{"formula": "orthorhombic AuSr2Ge2Si", "sg": "Fmmm", "xc": "r²SCAN", "bulk modulus [GPa]": 63}
{"formula": "Ba6Bi13Se26", "sg": "Pm", "xc": "r2SCAN+rVV10", "bulk modulus [GPa]": 41}
{"formula": "Fe2Pd5", "sg": "C2/c", "xc": "r²SCAN", "bulk modulus [GPa]": 174}
{"formula": "tetragonal Zn2OSe", "sg": "I-42d", "xc": "r²SCAN", "bulk modulus [GPa]": 98}
{"formula": "tetragonal strontium phosphide", "sg": "I-42d", "xc": "r²SCAN", "bulk modulus [GPa]": 36}
{"formula": "Zr2Ni2GaBi", "sg": "I-42d", "xc": "r²SCAN", "bulk modulus [GPa]": 127}
{"formula": "rhombohedral GaMn", "sg": "R-3m", "xc": "r²SCAN", "bulk modulus [GPa]": 83}
{"formula": "Nb3TeI7", "sg": "P63mc", "xc": "r2SCAN+rVV10", "bulk modulus [GPa]": 28}
{"formula": "trigonal CoLa8BaSi6O26", "sg": "P3", "xc": "r²SCAN", "bulk modulus [GPa]": 121}
{"formula": "rhombohedral AgMgAc2SbAs2", "sg": "R3m", "xc": "r2SCAN+rVV10", "bulk modulus [GPa]": 62}
{"formula": "tetragonal MgBaP", "sg": "P4/nmm", "xc": "r2SCAN+rVV10", "bulk modulus [GPa]": 31}
{"formula": "rhombohedral ZnAu2PtBa6", "sg": "R3", "xc": "r²SCAN", "bulk modulus [GPa]": 19}
{"formula": "monoclinic GaSb3P3As", "sg": "Pm", "xc": "PET-OMat-S (machine-learned potential)", "bulk modulus [GPa]": 39}
{"formula": "trigonal GaInAs2", "sg": "P3m1", "case": "(1+1) SL", "xc": "LDA", "bulk modulus [GPa]": 66}
{"formula": "orthorhombic AgPtPdMg", "sg": "Pmmm", "xc": "r²SCAN", "bulk modulus [GPa]": 142}
{"formula": "rhombohedral Ga4Ni3Sr3", "sg": "R3m", "xc": "PBEsol", "bulk modulus [GPa]": 66}
{"formula": "rhombohedral In2Mg2Ca2Sr", "sg": "R-3m", "xc": "r²SCAN", "bulk modulus [GPa]": 29}
{"formula": "hexagonal Zr5BSb3", "sg": "P63/mcm", "xc": "r²SCAN", "bulk modulus [GPa]": 125}
{"formula": "hexagonal Ir6MnV", "sg": "P-6m2", "xc": "r²SCAN", "bulk modulus [GPa]": 315}
{"formula": "trigonal Sn3SbAs2", "sg": "P-3m1", "xc": "r2SCAN+rVV10", "bulk modulus [GPa]": 69}
{"formula": "hexagonal Pt3LaCa6", "sg": "P63mc", "xc": "r²SCAN", "bulk modulus [GPa]": 38}
{"formula": "orthorhombic In6Cu6Na", "sg": "Immm", "xc": "r²SCAN", "bulk modulus [GPa]": 85}
{"formula": "tetragonal SnTl4Se3", "sg": "I4/mcm", "xc": "r2SCAN+rVV10", "bulk modulus [GPa]": 40}
{"formula": "triclinic Ga2CdS2Se2", "sg": "P1", "xc": "LC-ωPBE", "bulk modulus [GPa]": 45}
{"formula": "orthorhombic Ga4InSb3Te3", "sg": "Pmm2", "xc": "PBEsol", "bulk modulus [GPa]": 32}
{"formula": "MgHgS2", "sg": "P-4m2", "xc": "PBEsol", "bulk modulus [GPa]": 58}
{"formula": "triclinic SrNaP3O9", "sg": "P-1", "xc": "r²SCAN", "bulk modulus [GPa]": 53}
{"formula": "tetragonal Cr2Ca3O7", "sg": "I4/mmm", "xc": "r2SCAN+U", "bulk modulus [GPa]": 167}
{"formula": "C14H20O4", "sg": "P-1", "xc": "r2SCAN+rVV10", "bulk modulus [GPa]": 17}
{"formula": "tetragonal Zn4Sc5Y", "sg": "P4/mmm", "xc": "r²SCAN", "bulk modulus [GPa]": 69}
{"formula": "NaAsS2", "sg": "Cc", "xc": "r2SCAN+rVV10", "bulk modulus [GPa]": 23}
{"formula": "rhombohedral ZrSrSb2", "sg": "R-3m", "xc": "r2SCAN+rVV10", "bulk modulus [GPa]": 58}